Computed values

Ba12InSi5 in Immm, no. 71 was studied in DFT-r2SCAN, where its saturation magnetization equals 0.015 T and its electron spin polarisation at ε_F equals -65 %.

Within DFT-r2SCAN, YFeB2 in Pnma, no. 62 is found to have an elastic shear modulus of 113 GPa, an elastic modulus of 265 GPa, a Poisson's ratio ν of 0.17, a mass per unit volume of 5.84 g cm⁻³, a bulk modulus −V(∂P/∂V) of 133 GPa and a universal anisotropy of 0.20.

Within r2SCAN+rVV10, ZrN2I4 in P-1, no. 2 is found to have an energy above hull (E_hull) of 53 meV atom⁻¹, a cohesive energy E_c of 3.77 eV atom⁻¹, a mass per unit volume of 4.23 g cm⁻³ and a formation energy E_f calculated with spin–orbit coupling (SOC) of -0.707 eV atom⁻¹.

Ti6PdSe2 in P-62m was studied in DFT-r2SCAN, where its resistivity–mean free path product along the worst axis equals 66.3 ×10⁻¹⁶ Ω m².